{"formula": "monoclinic Cs3K2NaI6", "sg": "C2/m, #12", "xc": "r2SCAN+rVV10", "volume [Å³/atom]": 47.2}
{"formula": "hexagonal IrNb3S6", "sg": "P6322, #182", "xc": "r²SCAN", "real relative permittivity (n² − k²) at 633 nm": 9.6, "imaginary relative permittivity (2nk) at 633 nm": 14}
{"formula": "tetragonal Cs4Sr3F10", "sg": "I4/mmm, #139", "xc": "r²SCAN", "basal-plane hole effective mass [m_e]": 42}
{"formula": "monoclinic Y3Ni4Ga2", "sg": "C2/m, #12", "xc": "r²SCAN", "principal EFG component V_zz at the Ga site [×10²¹ V/m²]": 9.54, "electric field gradient asymmetry η at the gallium nucleus": 0.22, "absolute value of eQV_zz/h at the gallium nucleus [MHz]": 39.5, "highest NQR transition frequency for Ga [MHz]": 19.9}
{"formula": "monoclinic BiVO3F", "sg": "P21/c, #14", "xc": "r2SCAN+U", "convex hull distance ΔE_hull [meV/atom]": 3, "mass density [g/cc]": 6.56, "formation energy per atom including spin-orbit coupling [eV atom⁻¹]": -2.166}
{"formula": "cubic Ba2CrSbO6", "sg": "Fm-3m, #225", "xc": "r2SCAN+U", "bulk-to-shear modulus ratio": 1.46, "longitudinal speed of sound [km/s]": 6.71, "sound velocity v_T (shear mode) [km/s]": 4.02, "mean sound speed [km/s]": 4.44, "Debye temperature θ_D [K]": 561, "κ_L,min [W/m·K]": 1.5}
{"formula": "BaSiO3", "sg": "C2/c", "case": "at 300 K", "xc": "r²SCAN", "lattice thermal conductivity along the a axis [W/m·K]": 2.5, "κ_L along b [W/m·K]": 2.3, "κ_L,c [W/m·K]": 2.8}
{"formula": "orthorhombic ordered Cs0.25Rb0.25Li0.5Br", "sg": "Imm2, #44", "xc": "HSE06+BSE", "binding energy of the lowest zero-momentum exciton [eV]": 0.664, "energy of the lowest optically active exciton [eV]": 4.654, "index of refraction n at a wavelength of 589 nm accounting for electron-hole attraction": 1.835}
{"formula": "tetragonal Cs2RbNbTe4", "sg": "I-42m, #121", "xc": "r2SCAN+rVV10", "remark": "elastically unstable", "mass density [g/cc]": 4.40}
{"formula": "monoclinic La4CN", "sg": "P2/m, #10", "xc": "r2SCAN+rVV10", "N_5d(E_F) of La in states/(eV·La atom)": 0.69, "N_4f(E_F) of La in states/(eV·La atom)": 0.076, "N_2p(E_F) of C in states/(eV·C atom)": 0.12, "N_2p(E_F) of N in states/(eV·N atom)": 0.049}
{"formula": "tetragonal V5MoRu4", "sg": "P4/mmm, #123", "xc": "r²SCAN", "net magnetization [T]": 0.20, "Fermi-level spin polarization [%]": 66}
{"formula": "amorphous Nb2O5", "case": "interstitial Ag", "xc": "HSE", "remark": "this method failed its lab check; a learned potential made the glass", "standard deviation of the (+3/+2) charge transition level above the VBM across sites [eV]": 0.59, "standard deviation of the (+2/+1) charge transition level above the VBM across sites [eV]": 0.41, "standard deviation of the (+3/+1) charge transition level above the VBM across sites [eV]": 0.17}
{"formula": "orthorhombic C4H5N3O5", "sg": "Cmc21, #36", "xc": "HSE", "calculated min. direct gap [eV]": 3.73, "calculated fundamental gap including spin–orbit effects [eV]": 3.71}
{"formula": "tetragonal Ti4CoBi2", "sg": "I4/mcm, #140", "xc": "r2SCAN+DMFT at 600 K with a fixed double counting", "magnetic-ion PDOS normalized to the total DOS at the poorer DMFT gap edge (0 when the gap is absent or determined by a wide band) [%]": 0.00}
{"formula": "cubic Pd2P", "sg": "Fm-3m, #225", "xc": "r²SCAN", "remark": "without LO-TO splitting", "ω_max(Γ) [cm⁻¹]": 259}
{"formula": "Y2Ru5Al9", "sg": "I4/mmm", "xc": "r²SCAN", "volume-specific absorption cross-section σ_abs/V of a small sphere in H₂O (400–700 nm) [μm²/μm³]": 13, "volume-specific absorption cross-section σ_abs/V of a small sphere in H₂O (700–1350 nm) [μm²/μm³]": 3.8}
{"formula": "ternary skutterudite Rh2Ge3Se3", "xc": "r²SCAN", "bulk-to-shear modulus ratio": 1.62, "longitudinal speed of sound [km/s]": 5.39, "sound velocity v_T (shear mode) [km/s]": 3.14, "mean sound speed [km/s]": 3.48, "Debye temperature θ_D [K]": 383, "κ_L,min [W/m·K]": 0.89}
{"formula": "orthorhombic SrYAg10", "sg": "Pmmm, #47", "xc": "r²SCAN", "ρλ product along the least favorable axis [×10⁻¹⁶ Ω m²]": 19.5}
{"formula": "orthorhombic LiAg2CuBr4", "sg": "Pmn21, #31", "xc": "r2SCAN+rVV10 shifted to the HSE06 gap", "calculated energy difference ΔE (absorption onset minus band gap) [eV]": 0.04, "absorption threshold for vertical transitions at α = 10 μm⁻¹ [eV]": 4.72, "direct absorption coefficient at 589 nm [per μm]": 0.00, "η_max of an ideal 0.5 μm thick solar cell (direct transitions only) [%]": 7.2}
{"formula": "cubic K2ThTeO6", "sg": "Fm-3m, #225", "xc": "r²SCAN", "mean vibrational wavenumber of the K sublattice [cm⁻¹]": 134, "mean vibrational wavenumber of the Th sublattice [cm⁻¹]": 141, "mean vibrational wavenumber of the Te sublattice [cm⁻¹]": 268, "mean vibrational wavenumber of the O sublattice [cm⁻¹]": 394}
{"formula": "orthorhombic strontium metaborate (SrB2O4)", "sg": "Pbcn, #60", "xc": "Boltzmann equation in r2SCAN", "coherence fraction κ_C/(κ_P + κ_C) at room temperature from r2SCAN BTE calculations [%]": 6.91, "ratio of maximum to minimum directional lattice thermal conductivity at room temperature from the Boltzmann transport equation with the r2SCAN functional": 4.20, "r2SCAN BTE phonon thermal conductivity κ_ph in the direction of poorest heat conduction at room temperature [W/m·K]": 2.19, "mean ratio of phonon line width to phonon frequency at room temperature (DFT-BTE, r2SCAN) [%]": 4.24, "average κ_L at room temperature (BTE, r2SCAN) [W/m·K]": 4.55}
{"formula": "tetragonal K2PtI2Br4", "sg": "I4/mmm, #139", "xc": "r2SCAN+rVV10", "absolute value of eQV_zz/h at the iodine nucleus [MHz]": 1320, "highest NQR transition frequency for I [MHz]": 396, "principal EFG component V_zz at the Br site [×10²¹ V/m²]": 55.4, "electric field gradient asymmetry η at the bromine nucleus": 0.01, "absolute value of eQV_zz/h at the bromine nucleus [MHz]": 414, "highest NQR transition frequency for Br [MHz]": 207}
{"formula": "trigonal Ga5AlN5As", "sg": "P3m1, #156", "case": "neutral vacant Ga site (Va_Ga) (site 2 of 5), 48-atom host supercell", "xc": "TPSSh", "remark": "doubtful", "M_tot per cell [μB]": 0.500, "highest spin moment of any atom [μB]": 0.132}
{"formula": "tetragonal Sc2Rh5AlB2", "sg": "P4/mbm, #127", "xc": "r²SCAN", "N_3d(E_F) of Sc in states/(eV·Sc atom)": 0.28, "N_4d(E_F) of Rh in states/(eV·Rh atom)": 0.24, "N_3p(E_F) of Al in states/(eV·Al atom)": 0.12, "N_2p(E_F) of B in states/(eV·B atom)": 0.16}
{"formula": "monoclinic C8H4F3N", "sg": "P21/c, #14", "xc": "r2SCAN+rVV10", "E_form [eV atom⁻¹]": -0.39}
{"formula": "cubic AgInBi", "sg": "F-43m, #216", "xc": "r2SCAN+rVV10", "interband contribution to ε_2 at 3 eV": 6.6, "interband contribution to ε_2 at 5 eV": 4.7}
{"formula": "orthorhombic LaSn", "sg": "Cmmm, #65", "xc": "r²SCAN", "mean La Bader volume [Å^3]": 25.3, "mean Sn Bader volume [Å^3]": 34.7}
{"formula": "tetragonal LiCuAl2S4", "sg": "I-4, #82", "xc": "DFT-LDA", "volume [Å³/atom]": 18.1}
{"formula": "tetragonal ScRh2Sb", "sg": "I4/mmm, #139", "xc": "r²SCAN", "interband contribution to ε_2 at 3 eV": 16, "interband contribution to ε_2 at 5 eV": 11}
{"formula": "phosphorene monolayer on an Au(100) electrode", "xc": "r2SCAN+rVV10 with HSE06 band edges", "remark": "this method failed a lab check: a barrier's change between two contacts, against spectra", "Schottky barrier Φ_n [eV]": 0.44, "Schottky barrier Φ_p [eV]": 1.077}
{"formula": "trigonal HfMo2Si2C5", "sg": "P3m1, #156", "xc": "vdW-DF-cx", "volume [Å³/atom]": 12.4}
{"formula": "tetragonal trizinc diantimonide (Zn3Sb2)", "sg": "P-421m, #113", "case": "121Sb Mössbauer spectrum", "xc": "r²SCAN", "isomer shift at Sb nuclei (InSb standard) [mm/s]": 0.46, "electric quadrupole interaction parameter eQV_zz for antimony [mm/s]": 1.64, "principal EFG component V_zz at the Sb site [×10²¹ V/m²]": -3.73, "electric field gradient asymmetry η at the antimony nucleus": 0.58}